Co$_{2}$NiSn$_{3}$ (C2/m) (on the lattice of Co2NiAl3) was studied in HISS+SOC, where its near-Fermi-level density of states (DOS, window half-width ≈ 0.2 eV) equals 0.297 states/eV per atom.